When CuAu-ordered In0.5Ga0.5Sb is calculated with PBEsol (remark: without LO-TO splitting), the highest phonon wavenumber at q = 0 (without LO–TO splitting) is 201 1/cm.
We ran r2SCAN on ordered Hf0.75Zr0.25N (P-6m2) (remark: without LO-TO splitting) and found that its highest phonon wavenumber at q = 0 (without LO–TO splitting) is 644 1/cm.